DFT results

Task: estimate the r2SCAN+rVV10 result for Nb7Se12 (No. 12).
Answer: bulk modulus B 58 GPa